DFT results

Formula; Symmetry; Functional; Result
AgKCs2F6; Fm-3m; PBE+D4; "unit cell volume 816.8 Å³; number of atoms in the cell 40"
silver thioaluminate (AgAlS2); R-3m; PET-OMat-S+D3(BJ) (machine-learned potential); "unit cell volume (hexagonal axes) 231.0 Å³; number of atoms in the cell 12"
Cu4Li4PAs3; Amm2; PBEsol; "unit cell volume 349.3 Å³; number of formula units Z 2"
MoTa2CN2; Pm; r2SCAN; unit cell volume (6 atoms) 68.17 Å³
NbYCN; P-6m2; r2SCAN; "unit cell volume 102.0 Å³; number of formula units Z 2"
iron(III) molybdate (Fe2Mo3O12); Ia-3d; r2SCAN+U; "unit cell volume (Z = 8) 2082 Å³; volume per atom 15.31 Å³"
SnBiSrI4; R-3m; r2SCAN+rVV10; "unit cell volume (hexagonal axes) 1752 Å³; number of atoms in the cell 42"
CuAu-ordered Ga2PAs; P-4m2; PBEsol; "unit cell volume 85.41 Å³; number of formula units Z 1; volume per atom 21.35 Å³"
PtCs2SSe; Imm2; PBEsol; unit cell volume (10 atoms) 295.6 Å³
GaRuNbO6; P21/c; r2SCAN; unit cell volume (Z = 4) 389.9 Å³
Al3Mo4; I4/mmm; r2SCAN; unit cell volume (14 atoms) 214.1 Å³
Al2Co3Sc; P4/mmm; SevenNet-0 (machine-learned potential); unit cell volume (6 atoms) 77.58 Å³
L12 ZnPt3; Pm-3m; PET-MAD-S 1.6 (machine-learned potential); "unit cell volume 59.09 Å³; number of atoms in the cell 4"
Pt7Ni; Fm-3m; rMS-RPBEl; unit cell volume (Z = 4) 465.4 Å³
Mo2FeBa3O12; C2/c; r2SCAN; "unit cell volume 1179 Å³; number of atoms in the cell 72"
PbMg7; P-6m2; WC; unit cell volume (8 atoms) 185.1 Å³
Ga2PtNiMo12; Fm-3; PBEsol; "unit cell volume 945.4 Å³; number of formula units Z 4"
Ba4LiB3N6; Im-3m; r2SCAN; "unit cell volume 485.0 Å³; number of formula units Z 2; volume per atom 17.32 Å³"
CuScBaSe3; P2_1/m; PBEsol; unit cell volume (12 atoms) 289.1 Å³
Tl2KCsSe4; I4; PET-MAD-S 1.6+D3(BJ) (machine-learned potential); "unit cell volume 1506 Å³; number of formula units Z 6"
CdCs2Te2; Ibam; r2SCAN; unit cell volume (20 atoms) 930.1 Å³
Na2Ag2MgTe3; P63mc; PBE; unit cell volume (Z = 2) 455.2 Å³
(H2OCl)(SO3Cl); Cm; r2SCAN+D4; "unit cell volume 260.6 Å³; number of formula units Z 2"
SnPtY; P-62m; r2SCAN; "unit cell volume 194.8 Å³; number of formula units Z 3"